Computed values

1. FeAs2O in Pmc21: r2SCAN+rVV10 b-axis hole effective mass 2.7 m_0, hole mass along the a-axis 3.4 m_0, m_h* (∥ c) 6.2 m_0
2. orthorhombic AsEuNa3Sb2Sr2 in Amm2: r2SCAN+rVV10 hole mass along the a-axis 3.2 m_0
3. monoclinic InK3Se3 in C2/m: r2SCAN+rVV10 b-axis hole effective mass 1.9 m_0, hole effective mass m_h* at 10° from the (100) normal 2.9 m_0, effective mass of holes at 10° to the c-axis 7.6 m_0
4. orthorhombic O5Pr2Ti in Pnma: r2SCAN b-axis hole effective mass 1.9 m_0, m_h* (∥ c) 2.0 m_0
5. Fr2Mn3S4 in Ibam: r2SCAN+rVV10 hole mass along the a-axis 2.2 m_0, b-axis hole effective mass 12 m_0, m_h* (∥ c) 30 m_0
6. trigonal BiBr6NiRb in P312: r2SCAN+U+rVV10 hole eff. mass (ab plane) 7.5 m_0, m_h* (∥ c) 21 m_0
7. monoclinic As2CoHf2Rh in Pm: r2SCAN b-axis hole effective mass 0.40 m_0, hole effective mass m_h* at 3° from the (100) normal 0.60 m_0, effective mass of holes at 3° to the c-axis 3.1 m_0
8. 6H-Cl3MgRb: r2SCAN+rVV10 hole eff. mass (ab plane) 2.0 m_0, m_h* (∥ c) 3.5 m_0
9. FeMo6Se8 in P1: r2SCAN effective mass of holes at 17° to the c-axis 1.2 m_0, hole effective mass at 17° from the normal to the ac plane 3.3 m_0, hole effective mass m_h* at 5° from the (100) normal 5.5 m_0